Computed values

At the r2SCAN level, HfIn₃F₇ in Cm shows a conventional cell volume of 437.8 Å³ and a number of formula units Z of 2.